Simulation summary

| crystal | space group | theory | result |
|---|---|---|---|
| AuPd$_{2}$ | P$\bar{3}$m1 | PET-OMAD-S (machine-learned potential) | conventional cell volume (Z = 1) 46.05 Å³ |
| TiPd5Ag2 | I4/mmm | r²SCAN | conventional cell volume 246.9 Å³; number of atoms in the cell 16 |
| CrNb$_{5}$O$_{4}$ | P4/mmm | r²SCAN | conventional cell volume (Z = 1) 130.8 Å³ |
| Y$_{4}$CrCo$_{2}$Ga$_{16}$ | P4/mmm | GGA-PBE | conventional cell volume 410.6 Å³; number of atoms in the cell 23 |
| Al$_{3}$BP$_{4}$ | P$\bar{4}$m2 | GGA-PBEsol | conventional cell volume 144.2 Å³; number of formula units Z 1 |
| GaO | Pnnm | r²SCAN | conventional cell volume 118.7 Å³; number of formula units Z 4 |
| Nb$_{2}$NiAl$_{3}$ | R$\bar{3}$m | r²SCAN | conventional cell volume (hexagonal axes, Z = 3) 266.7 Å³ |
| Ti$_{2}$MoB$_{4}$ | Imm2 | r²SCAN | conventional cell volume 133.1 Å³; number of formula units Z 2; volume per atom 9.510 Å³ |
| K$_{2}$SnAs$_{2}$S$_{6}$ | P$\bar{3}$ | r²SCAN+rVV10 | conventional cell volume 277.2 Å³; number of formula units Z 1; volume per atom 25.20 Å³ |
| In$_{3}$Ga$_{3}$Al$_{2}$P$_{8}$ | R3m | PET-OMAD-S (machine-learned potential) | conventional cell volume (hexagonal axes) 1062 Å³; number of formula units Z 3; volume per atom 22.13 Å³ |
| VMo$_{2}$B$_{6}$ | R$\bar{3}$m | r²SCAN | conventional cell volume (hexagonal axes, Z = 3) 233.8 Å³ |
| Sr2LuBiO6 | C2/m | GGA-PBEsol | conventional cell volume 288.6 Å³; number of atoms in the cell 20 |
| PbSc$_{2}$S$_{4}$ | Pnma | r²SCAN | conventional cell volume (Z = 4) 607.0 Å³ |
| CsHf$_{16}$Si$_{16}$Sb$_{8}$Te$_{8}$ | C2/m | r²SCAN+rVV10 | conventional cell volume (98 atoms) 2313 Å³ |
| Y$_{4}$AsS$_{3}$ | I4/mmm | AM05 | conventional cell volume (16 atoms) 340.1 Å³ |
| GeSiP$_{2}$ | R3m | r²SCAN | conventional cell volume (hexagonal axes) 265.8 Å³; number of formula units Z 3; volume per atom 22.15 Å³ |
| ordered Ta$_{0.25}$Nb$_{0.75}$N | Pmmm | GGA-PBE | conventional cell volume (8 atoms) 86.05 Å³ |
| GaP | - | GGA-PBEsol | conventional cell volume 160.8 Å³; number of formula units Z 4; volume per atom 20.10 Å³ |
| PbClBr | Pnma | PET-OMAD-S (machine-learned potential) | conventional cell volume 319.6 Å³; number of atoms in the cell 12; volume per atom 26.63 Å³ |
| UAsS | P4/nmm | GGA-PBEsol | conventional cell volume 114.5 Å³; number of formula units Z 2 |
| YPt$_{2}$Cu | P4/mmm | AM05 | conventional cell volume 64.58 Å³; number of atoms in the cell 4 |
| Fe3NiB4 | Imm2 | MACE-MPA-0 (machine-learned potential) | conventional cell volume 124.7 Å³; number of atoms in the cell 16 |
| GaAl5N3P3 | P3m1 | GGA-PBEsol | conventional cell volume 178.9 Å³; number of formula units Z 1; volume per atom 14.91 Å³ |
| PdSn2S2 | R-3 | r²SCAN+rVV10 | conventional cell volume (hexagonal axes) 1074 Å³; number of formula units Z 9 |
| MgAuIn | F$\bar{4}$3m | r²SCAN | conventional cell volume (Z = 4) 268.6 Å³ |
| Ga$_{4}$Al$_{2}$PSb$_{4}$As | P1 | HSE06 | conventional cell volume (12 atoms) 315.9 Å³; volume per atom 26.33 Å³ |
| Ag2MgGeTe4 | I-4 | HSE06 | conventional cell volume 513.6 Å³; number of atoms in the cell 16 |
| Hf$_{3}$Co$_{2}$Cu | P4/mmm | SevenNet-l3i5 (machine-learned potential) | conventional cell volume (6 atoms) 96.30 Å³; volume per atom 16.05 Å³ |
| NaSnP | P3m1 | r²SCAN+rVV10 | conventional cell volume (Z = 1) 75.96 Å³ |
| HfZr3Pd2 | P4mm | HISS | conventional cell volume 119.5 Å³; number of atoms in the cell 6 |
| HfNi3H4 | P63mc | r²SCAN | conventional cell volume 127.4 Å³; number of atoms in the cell 16 |
| Zr$_{2}$Ir$_{3}$Ga$_{2}$ | R$\bar{3}$m | PET-OMat-S (machine-learned potential) | conventional cell volume (hexagonal axes) 374.1 Å³; number of atoms in the cell 21 |